DFT results

ScIn2AlN4 (space group Amm2) | r²SCAN | longest Al–neighbour distance in the first coordination sphere 1.986 Å